According to r²SCAN+rVV10, YScSbSe [R3m, No. 160] has a D(EF) of 0.46 per eV per atom.
At the r²SCAN+rVV10 with HSE06 band edges level, Fm-3m Rh(110) on P-43m Cu3VS4(110) (remark: this method failed a lab check: a barrier's change between two metals on one substrate) shows an n-type SBH of 0.569 eV and a p-type SBH of 1.43 eV.
At the GGA-PBEsol level, YAlGa [P-6m2] (remark: doubtful: it relaxed to a cell whose proportions differ from the given one's by over 8%) shows a lowest ω_opt(Γ) (< 0 if imaginary) of 91.55 cm-1, an e-ph resistivity at 300 K (I ∥ ab) of 26.70 μΩ-cm, an e-ph resistivity at 300 K (I ∥ c) of 26.52 μΩ-cm, a total EPC strength λ of 0.432 and an electronic mean free path at T = 300 K of 6.666 nm.
According to r²SCAN+rVV10 with HSE06 band edges, La2Si2O7 (011) on top of LaTaO4 (100) has a valence band discontinuity ΔEv (positive if higher in La2Si2O7) of -0.33 eV and a conduction band discontinuity ΔEc (positive if higher in La2Si2O7) of 1.62 eV.
According to r²SCAN, Ta4CoB [P4/mcc] has an elastic stiffness C11 of 393 GPa, an elastic stiffness C12 of 197 GPa, an elastic stiffness C13 of 155 GPa, an elastic stiffness C33 of 424 GPa, an elastic stiffness C44 of 149 GPa and an elastic stiffness C66 of 131 GPa.
At the G0W0 from r²SCAN (with r²SCAN's spin-orbit coupling added) level, ordered Mg0.5Zn0.5Se2 [P2_1/c, No. 14] shows a calculated min. direct gap (G0W0, incl. SOC) of 2.50 eV and a calculated G₀W₀+SOC gap difference Eg(direct) − Eg(fundamental) of 0.28 eV.
At the r²SCAN+U and HSE06 level, rubidium trichloromanganate (RbMnCl3) [Pm-3m, No. 221] shows an εs of 11.
At the r²SCAN level, NaFe2IO6 [R3] shows a lowest ω_opt(Γ) (< 0 if imaginary) of 116.0 cm-1.
According to r²SCAN+U+rVV10, MnC2O4·2H2O [C2/c, No. 15] has a convex hull distance ΔE_hull of 49 meV per atom and a ρ of 2.45 g/cc.
According to rVV10, Ti2NbTe2 [I4/mmm, No. 139] (fixed Hf2NbTe2 cell) has a lowest ω_opt(Γ) (< 0 if imaginary) of 38.60 cm-1.
At the r²SCAN level, V3FeGa2 [Cmmm, No. 65] shows an occupation n_3d per V atom of 4.0, a centroid of the occupied V 3d PDOS (EF = 0) of -1.82 eV, an occupation n_3d per Fe atom of 6.6, a centroid of the occupied Fe 3d PDOS (EF = 0) of -3.03 eV, an occupation n_4s per Ga atom of 1.1 and a centroid of the occupied Ga 4s PDOS (EF = 0) of -7.44 eV.
According to r²SCAN, Mn3Al2Si4 [Cmcm] has a max. atomic moment of 1.48 Bohr magnetons, a saturation magnetisation μ_0M_s of 0.00 T and a magnitude of the spin polarisation of the Fermi-level density of states of 0.00 %.